DFT results

Task: estimate the r2SCAN meta-GGA result for CaCr6Ge6 (space group Amm2).
Answer: energy above hull 0.0 meV/atom, cohesive energy 3.70 eV/atom, states at Fermi level 0.27 per eV per atom, unenhanced Sommerfeld coefficient 8.2 mJ/(mol K²) and density 6.28 g/cm³

Q: What does PBEsol+DMFT give for SrNiSnGe2 (space group I4mm)?
A: The electronic heat capacity coefficient γ is 4.940 mJ/(mol K²).

Task: estimate the PBEsol+DMFT result for Rh5Ag3 (space group Pmm2).
Answer: electronic heat capacity coefficient γ 36.776 mJ/(mol K²)

Task: estimate the r²SCAN+rVV10 result for ScP2S6 (space group R3).
Answer: energy above hull 96 meV/atom, cohesive energy 4.01 eV/atom, states at Fermi level 0.53 per eV per atom, unenhanced Sommerfeld coefficient 11.16 mJ/(mol K²) and density 2.44 g/cm³

Q: What does r2SCAN meta-GGA give for ZrAg4 (space group I4/m)?
A: The energy above hull is 28 meV/atom, the cohesive energy is 3.45 eV/atom, the states at Fermi level is 0.37 per eV per atom, the unenhanced Sommerfeld coefficient is 4.40 mJ/(mol K²) and the density is 9.67 g/cm³.

Q: What does r2SCAN meta-GGA give for Ba2CuSi (space group Amm2)?
A: The energy above hull is 47 meV/atom, the cohesive energy is 3.45 eV/atom, the states at Fermi level is 0.65 per eV per atom, the unenhanced Sommerfeld coefficient is 6.16 mJ/(mol K²) and the density is 4.90 g/cm³.

Task: estimate the r²SCAN+U result for Sr3CaMn2FeO10 (space group I4mm).
Answer: energy above hull 28 meV/atom, states at Fermi level 0.12 per eV per atom, unenhanced Sommerfeld coefficient 4.8 mJ/(mol K²) and density 5.26 g/cm³

Task: estimate the PBEsol+DMFT result for Co4Cu3 (space group I4/mmm) (uniaxially strained by -1% along [100]).
Answer: electronic heat capacity coefficient γ 94.36 mJ/(mol K²)

Task: estimate the r2SCAN meta-GGA result for YZn2Ga2 (space group I4/mmm).
Answer: energy above hull 50 meV/atom, cohesive energy 3.02 eV/atom, states at Fermi level 0.23 per eV per atom, unenhanced Sommerfeld coefficient 2.70 mJ/(mol K²) and density 6.65 g/cm³

Q: What does r2SCAN meta-GGA give for Sr3Mg2Sn9 (space group Immm)?
A: The energy above hull is 117 meV/atom, the cohesive energy is 3.05 eV/atom, the states at Fermi level is 0.41 per eV per atom, the unenhanced Sommerfeld coefficient is 13.4 mJ/(mol K²), the density is 5.59 g/cm³ and the formation energy with spin-orbit coupling is -0.327 eV/atom.

Q: What does r2SCAN meta-GGA give for Sc2Pd2In (space group Immm)?
A: The energy above hull is 75 meV/atom, the cohesive energy is 4.52 eV/atom, the states at Fermi level is 0.57 per eV per atom, the unenhanced Sommerfeld coefficient is 6.75 mJ/(mol K²) and the density is 7.18 g/cm³.

Q: What does r2SCAN meta-GGA give for Ru2Si (space group C2/m)?
A: The energy above hull is 61 meV/atom, the cohesive energy is 6.13 eV/atom, the states at Fermi level is 0.61 per eV per atom, the unenhanced Sommerfeld coefficient is 4.35 mJ/(mol K²) and the density is 9.85 g/cm³.
In the lab, Ru2Si (orthorhombic, Pnma) shows a density of 9.75 g/cm³.

Q: What does r2SCAN meta-GGA give for LaFeCo3B (space group P6/mmm)?
A: The energy above hull is 138 meV/atom, the cohesive energy is 4.96 eV/atom, the states at Fermi level is 0.74 per eV per atom, the unenhanced Sommerfeld coefficient is 10.44 mJ/(mol K²) and the density is 8.09 g/cm³.

Task: estimate the r2SCAN meta-GGA result for YCoB4 (space group Pbam).
Answer: energy above hull 0.0 meV/atom, cohesive energy 6.20 eV/atom, states at Fermi level 0.06 per eV per atom, unenhanced Sommerfeld coefficient 0.90 mJ/(mol K²) and density 5.56 g/cm³

Task: estimate the PBEsol+DMFT result for Ti3Co2Cu (space group P4/mmm) ((001) plane strained biaxially by -1.5%).
Answer: electronic heat capacity coefficient γ 25.446 mJ/(mol K²)

Q: What does r²SCAN+U give for FeSnSbO6 (space group P42nm)?
A: The isochoric heat capacity (50 K) is 16.2 J/(mol K), the isochoric heat capacity (100 K) is 58.5 J/(mol K), the isochoric heat capacity (200 K) is 126.0 J/(mol K), the isochoric heat capacity (298 K) is 164.7 J/(mol K), the isochoric heat capacity (600 K) is 205.2 J/(mol K) and the isochoric heat capacity (1000 K) is 216.9 J/(mol K).

Task: estimate the r2SCAN meta-GGA result for Ba2RuCuGa6 (space group R-3m).
Answer: energy above hull 83 meV/atom, cohesive energy 3.53 eV/atom, states at Fermi level 0.45 per eV per atom, unenhanced Sommerfeld coefficient 10.5 mJ/(mol K²) and density 6.48 g/cm³

Q: What does r2SCAN meta-GGA give for ordered Ba0.5Sr0.5Ag (space group Amm2)?
A: The energy above hull is 8 meV/atom, the cohesive energy is 2.66 eV/atom, the states at Fermi level is 0.68 per eV per atom, the unenhanced Sommerfeld coefficient is 3.20 mJ/(mol K²) and the density is 5.37 g/cm³.

Task: estimate the r2SCAN meta-GGA result for PdAu6Zn (space group I4/mmm).
Answer: energy above hull 24 meV/atom, cohesive energy 3.40 eV/atom, states at Fermi level 0.31 per eV per atom, unenhanced Sommerfeld coefficient 5.92 mJ/(mol K²), density 16.77 g/cm³ and formation energy with spin-orbit coupling -0.136 eV/atom

Task: estimate the PBEsol+DMFT result for VAu2 (space group C2/m).
Answer: electronic heat capacity coefficient γ 17.085 mJ/(mol K²)

Q: What does r2SCAN meta-GGA give for Ba2Pt3Sn5 (space group Ibam)?
A: The energy above hull is 9 meV/atom, the cohesive energy is 4.53 eV/atom, the states at Fermi level is 0.37 per eV per atom, the unenhanced Sommerfeld coefficient is 8.6 mJ/(mol K²), the density is 9.48 g/cm³ and the formation energy with spin-orbit coupling is -0.772 eV/atom.

Q: What does r2SCAN meta-GGA give for skutterudite CoAs3 (space group Im-3)?
A: The vibrational entropy (50 K) is 5.2 J/(mol K), the vibrational entropy (100 K) is 26.4 J/(mol K), the vibrational entropy (200 K) is 72.4 J/(mol K), the vibrational entropy (298 K) is 106.8 J/(mol K), the vibrational entropy (600 K) is 173.2 J/(mol K) and the vibrational entropy (1000 K) is 223.2 J/(mol K).

Q: What does PBEsol+DMFT give for ScTiCu4Ga2 (space group P4/mmm)?
A: The electronic heat capacity coefficient γ is 20.712 mJ/(mol K²).

Task: estimate the PBEsol+DMFT result for BaCaRu2O6 (space group Pmn21) (P = 2.5 GPa).
Answer: electronic heat capacity coefficient γ 65.15 mJ/(mol K²)